Simulation summary

Within r²SCAN, interstitial S in L12 ScAl3 (Pm-3m) is found to have a partial atomic volume of a single added S atom of 22.7 Å³ and a M_tot(host cell + one S atom) − M_tot(host cell) of 0.00 μB.